DFT results

Q: What does HSE06 hybrid DFT give for NaLiFe2Sn4O12 [C2]?
A: The maximum local magnetic moment is 4.03 μ_B, the net magnetization is 0.00 T and the ferromagnetic stabilization energy relative to the lowest competing magnetic order is -5 meV per magnetic atom.